Q: What does r²SCAN give for Mg4Ir3Zn (I4/mmm)?
A: The total DOS at the Fermi energy calculated with SOC is 0.28 per eV per atom and the E$_{coh}$ with spin-orbit coupling is 3.75 eV per atom.

Task: estimate the r2SCAN+rVV10 result for C$_{16}$H$_{14}$F$_6$N$_4$O$_6$S$_2$Te$_2$ (P-1, triclinic).
Answer: N 2p electron count per atom (filled states) 3.5, N 2p-band center vs. VBM (occupied states) -4.42 eV, Te 5s electron count per atom (filled states) 1.8, Te 5s-band center vs. VBM (occupied states) -9.61 eV, Te 5p electron count per atom (filled states) 2.9 and Te 5p-band center vs. VBM (occupied states) -2.70 eV

Task: estimate the HSE06 result for a F-on-O substitution neighboring an O vacancy defect (FO–VO) in hafnon (hafnium orthosilicate).
Answer: pairing energy (energy released on pairing) for Fermi energy at the valence band edge 0.27 eV, pairing energy (energy released on pairing) for Fermi energy at mid-gap 0.48 eV and pairing energy (energy released on pairing) for neutral pair from neutral constituents 1.03 eV

Task: estimate the r²SCAN result for PdPt$_9$Sb$_2$ (P4/mmm, tetragonal).
Answer: plasma frequency 3.20 eV, root-mean-square Fermi velocity 3.03 ×10⁵ m/s, resistivity–mean free path product (ρλ) 16.6 ×10⁻¹⁶ Ω m², ħω_p,min 2.47 eV, largest intraband plasma frequency 3.50 eV and electrical resistivity times electron mean free path (ρ·λ) for transport along the best axis 14.5 ×10⁻¹⁶ Ω m²